Calculated properties

Cu$_{2}$GeS$_{4}$Sr(10$\bar{1}$0) surface (space group P3$_{2}$21), terminated by half a plane of S, with S and Cu beneath, from the bulk band edges
functional: DFT-HSE06
E$_{vac}$ − E$_{CBM}$: 3.24 eV

wurtzite AsIn(11$\bar{2}$0) surface (space group P6$_{3}$mc), AsIn-terminated, with AsIn beneath, from the bulk band edges
functional: r2SCAN+rVV10
E$_{vac}$ − E$_{CBM}$: 4.81 eV
measured: AsIn (F-43m): surface electron affinity = 4.9 eV (300 K)

WN2 (space group P6422), (10-11) surface, 15.8 Å film
functional: DFT-PBEsol
E$_{vac}$ − E$_{CBM}$: 4.98 eV

Bi6Cr2O15 (space group Ccc2), (010) surface, ending in O over Bi, from the bulk band edges
functional: DFT-r2SCAN
E$_{vac}$ − E$_{CBM}$: 4.04 eV

IrLaO$_{3}$(001) surface (space group Pnma), terminated by 2 O, with O beneath, from the bulk band edges
functional: DFT-HSE06
E$_{vac}$ − E$_{CBM}$: 2.73 eV

ordered Ga$_{0.2}$Al$_{0.8}$As$_{0.4}$Sb$_{0.6}$(100) surface (space group I$\bar{4}$m2), 4.2 Å thick
functional: DFT-HSE06
E$_{vac}$ − E$_{CBM}$: 3.66 eV

BiO$_{3}$Sc(100) surface (space group Pnma), 11.7 Å thick
functional: DFT-PBEsol
E$_{vac}$ − E$_{CBM}$: 3.26 eV

AsBa$_{4}$Br$_{5}$(100) surface (space group Immm), 9.7 Å thick
functional: HSE03
E$_{vac}$ − E$_{CBM}$: 1.90 eV

ZnIn2SnSb4 (space group I-42m), (110) surface, ending in Sb over 2 In, from the bulk band edges
functional: DFT-HSE06
E$_{vac}$ − E$_{CBM}$: 4.33 eV

InIr$_{2}$Nb$_{2}$Sb(001) surface (space group I$\bar{4}$2d), terminated by half a plane of Ir, with Nb$_{2}$InSb beneath, from the bulk band edges
functional: DFT-HSE06
E$_{vac}$ − E$_{CBM}$: 3.70 eV

MgSnAsP (space group Cc), (010) surface, ending in SnAsP over Mg, from the bulk band edges
functional: r2SCAN+rVV10
E$_{vac}$ − E$_{CBM}$: 4.09 eV

double perovskite IrLa$_{2}$LiO$_{6}$(010) surface, O-terminated, with O beneath, from the bulk band edges
functional: DFT-HSE06
E$_{vac}$ − E$_{CBM}$: 4.53 eV

Mg$_{2}$O$_{8}$Ti$_{3}$(110) surface (space group C2/m), O-terminated, with O and MgTi beneath, from the bulk band edges
functional: DFT-HSE06
E$_{vac}$ − E$_{CBM}$: 3.82 eV

Ba2SmNbO6 (space group Fm-3m), (110) surface, ending in 2 O over Ba2SmNbO2, from the bulk band edges
functional: DFT-r2SCAN
remark: 4f levels left out
E$_{vac}$ − E$_{CBM}$: 2.33 eV

monoclinic Ag$_{2}$CO$_{3}$(11$\bar{1}$) surface, AgO-terminated, with C beneath, from the bulk band edges
functional: DFT-HSE06
E$_{vac}$ − E$_{CBM}$: 4.10 eV

CrOS$_{6}$Y$_{4}$(010) surface (space group Pmn2$_{1}$), terminated by 2 S, with Y and YO beneath, from the bulk band edges
functional: DFT-HSE06
E$_{vac}$ − E$_{CBM}$: 3.38 eV

AgLaO$_{4}$Ti(001) surface (space group P4/nmm), Ag-terminated, with O beneath, from the bulk band edges
functional: DFT-HSE06
E$_{vac}$ − E$_{CBM}$: 3.33 eV

Bi4(P2Se6)3 (space group P-1), (-111) surface, ending in 6 Se over Se, from the bulk band edges
functional: DFT-HSE06
E$_{vac}$ − E$_{CBM}$: 4.14 eV

Ba$_{2}$O$_{2}$S$_{2}$Si(010) surface (space group P2$_{1}$/m), 6.1 Å thick
functional: DFT-r2SCAN
E$_{vac}$ − E$_{CBM}$: 1.39 eV

SrSbAsO6 (space group P312), (10-10) surface, ending in 2 O over Sb, from the bulk band edges
functional: DFT-r2SCAN
E$_{vac}$ − E$_{CBM}$: 4.38 eV

Ba1 Ga1 Gd1 O7 Zn3 (10-10) (space group P6_3mc, No. 186), terminated by half a layer of O, with BaGdZn beneath, from the bulk band edges
functional: DFT-HSE06
E$_{vac}$ − E$_{CBM}$: 2.40 eV

MnTiSb2O8 (space group Cmmm), (100) surface, ending in 2 O over MnTiSb2O4, from the bulk band edges
functional: r2SCAN+U
E$_{vac}$ − E$_{CBM}$: 5.45 eV

AlBaGaTe$_{4}$(110) surface (space group P4/nbm), terminated by half a plane of Ba, with Te beneath, from the bulk band edges
functional: DFT-HSE06
E$_{vac}$ − E$_{CBM}$: 2.54 eV

BaIn2Te2S2 (space group Cccm), (001) surface, ending in half a plane of Ba over Te, from the bulk band edges
functional: r2SCAN+rVV10
E$_{vac}$ − E$_{CBM}$: 2.52 eV